{"compound": "calcium tungstate", "space_group": "P2/c", "method": "r²SCAN", "density [g/cm³]": 6.197, "mean distance to the nearest neighbour [Å]": 1.919, "lattice constant a [Å]": 5.183, "lattice constant b [Å]": 5.739, "lattice constant c [Å]": 5.202, "β of the conventional cell [°]": 94.23, "lab value": "CaWO4 (scheelite, I41/a): density 6.1 g/cm³ (specific gravity)"}
{"compound": "amorphous Al65Ca19P16 oxide", "method": "r2SCAN+rVV10", "remark": "a learned potential made the glass", "density [g/cm³]": 2.877, "Young's modulus [GPa]": 95.421, "mean coordination of the cations": 4.629, "mean bond length [Å]": 1.914, "formation energy [eV/atom]": -3.124}
{"compound": "Nb8Pb", "space_group": "I4/mmm", "method": "r²SCAN", "density [g/cm³]": 9.350, "mean distance to the nearest neighbour [Å]": 2.828, "lattice constant a [Å]": 9.960, "lattice constant c [Å]": 3.403, "mean distance from the Pb site to its 8 nearest neighbours [Å]": 2.970}
{"compound": "CuHg2GaS4", "space_group": "I-4", "method": "r2SCAN+rVV10", "density [g/cm³]": 6.35, "energy above competing phases [meV/atom]": 20, "cohesive energy [eV/atom]": 3.08}
{"compound": "Cu₃SbTe₄", "space_group": "C2/m", "method": "r2SCAN+rVV10", "density [g/cm³]": 7.29, "energy above competing phases [meV/atom]": 98, "cohesive energy [eV/atom]": 3.14, "states at Fermi level [per eV per atom]": 0.40}
{"compound": "Ta₂SrH₆", "space_group": "Cc", "method": "r²SCAN", "density [g/cm³]": 8.47, "cohesive energy [eV/atom]": 3.88, "states at Fermi level [per eV per atom]": 0.295}
{"compound": "Ni₈LaP₂₄", "space_group": "Pm3̄", "method": "r²SCAN", "density [g/cm³]": 4.62, "energy above competing phases [meV/atom]": 63, "cohesive energy [eV/atom]": 4.09, "states at Fermi level [per eV per atom]": 0.43}
{"compound": "beta-Na2S2", "space_group": "P63/mmc", "method": "r2SCAN+rVV10", "density [g/cm³]": 2.14, "energy above competing phases [meV/atom]": -17, "cohesive energy [eV/atom]": 3.12, "lab value": "density 2.05 g/cm³ (β, Li2O2 type)"}
{"compound": "Zr₆O₃N", "space_group": "R32", "system": "R32 configuration, 0% heteroatomic pairs", "method": "r²SCAN", "density [g/cm³]": 7.019, "mean distance to the nearest neighbour [Å]": 2.255, "lattice constant a [Å]": 5.633, "lattice constant c [Å]": 31.48}
{"compound": "Rh₄Sc₁₁", "space_group": "Fm3̄m", "method": "r²SCAN", "density [g/cm³]": 5.03}
{"compound": "AlPtCo", "space_group": "Cmcm", "method": "r²SCAN", "density [g/cm³]": 11.51, "energy above competing phases [meV/atom]": 143, "cohesive energy [eV/atom]": 5.26, "states at Fermi level [per eV per atom]": 0.40}
{"compound": "Sn₃Ge₅S₈", "space_group": "Cm", "system": "Cm configuration, 12% heteroatomic pairs", "method": "GGA-PBEsol", "density [g/cm³]": 4.851, "mean distance to the nearest neighbour [Å]": 2.615, "lattice constant a [Å]": 6.816, "lattice constant b [Å]": 3.855, "lattice constant c [Å]": 25.50, "β of the conventional cell [°]": 94.39}
{"compound": "Cu₃GdO₃", "space_group": "P222₁", "method": "r²SCAN", "density [g/cm³]": 6.76, "energy above competing phases [meV/atom]": 45, "cohesive energy [eV/atom]": 5.08}
{"compound": "Ta3W", "space_group": "Immm", "method": "r²SCAN", "density [g/cm³]": 17.30, "energy above competing phases [meV/atom]": -2, "cohesive energy [eV/atom]": 8.02, "states at Fermi level [per eV per atom]": 0.86}
{"compound": "Cd₂CuLa₅", "space_group": "I4/mcm", "method": "GGA-PBEsol", "density [g/cm³]": 7.09, "energy above competing phases [meV/atom]": 68, "states at Fermi level [per eV per atom]": 1.40}
{"compound": "Al₁₂Ag", "space_group": "R3̄", "method": "r²SCAN", "density [g/cm³]": 3.43, "energy above competing phases [meV/atom]": 28, "cohesive energy [eV/atom]": 3.52, "states at Fermi level [per eV per atom]": 0.36}
{"compound": "MgScCuZn", "space_group": "P-43m", "method": "r²SCAN", "density [g/cm³]": 4.835, "mean distance to the nearest neighbour [Å]": 2.777, "lattice constant a [Å]": 6.481}
{"compound": "Nb₅Se₂", "space_group": "I4/mmm", "method": "vdW-DF3-opt2", "density [g/cm³]": 7.91, "energy above competing phases [meV/atom]": 17, "states at Fermi level [per eV per atom]": 0.78}
{"compound": "CrVGe", "space_group": "Pnma", "method": "r²SCAN", "density [g/cm³]": 6.85}
{"compound": "CaPd4Zn2In", "space_group": "R-3m", "method": "r²SCAN", "remark": "elastically unstable", "density [g/cm³]": 8.96}
{"compound": "Pt₄Mg₅Ge", "space_group": "P4/mmm", "method": "r²SCAN", "remark": "elastically unstable", "density [g/cm³]": 10.1}
{"compound": "Ga₃CoV₁₂", "space_group": "Pmmm", "method": "r²SCAN", "density [g/cm³]": 6.94}
{"compound": "Pt₃Ag₂La", "space_group": "Cmmm", "method": "r²SCAN", "density [g/cm³]": 13.29, "mean distance to the nearest neighbour [Å]": 2.771, "lattice constant a [Å]": 5.413, "lattice constant b [Å]": 9.511, "lattice constant c [Å]": 4.561, "mean distance from the Ag site to its 8 nearest neighbours [Å]": 2.763}
{"compound": "SnPbS₂", "space_group": "R3̄m", "method": "r²SCAN", "density [g/cm³]": 6.31, "energy above competing phases [meV/atom]": 53, "cohesive energy [eV/atom]": 3.50, "lab value": "SnPbS2 (teallite, Pnma): density 6.36 g/cm³ (measured on mineral)"}